DFT results

r2SCAN meta-GGA predicts that hexagonal Zr-V-Ni compound Zr2V3Ni (space group P63/mmc) has a main component V_zz of the EFG tensor at Zr of -5.13 ×10²¹ V/m², a Zr quadrupolar asymmetry parameter η_Q of 0.15, an absolute value of the nuclear quadrupole coupling constant of zirconium of 21.8 MHz, a Zr NQR frequency ν_NQR (highest line) of 6.52 MHz, a main component V_zz of the EFG tensor at V of -2.60 ×10²¹ V/m² and a V quadrupolar asymmetry parameter η_Q of 0.01.
r2SCAN meta-GGA predicts that monoclinic BaTi(PO4)2 (space group C2/m) has a K_0 of 70 GPa.
HSE06 hybrid DFT gives Au on Al's site in amorphous AlN (mean over sites) (remark: this method failed its lab check in oxides; a learned potential made the glass; only 3 of 6 sites gave a value) an effective U for charge state 0 of 0.92 eV.
r2SCAN meta-GGA gives triclinic K2PbSi4O10 (space group P-1) an energy above the convex hull of 0.0 meV per atom, a cohesive energy of the solid of 5.73 eV/atom, a theoretical density of 3.57 g/cm3 and a formation energy E_f calculated with spin–orbit coupling (SOC) of -2.681 eV/atom.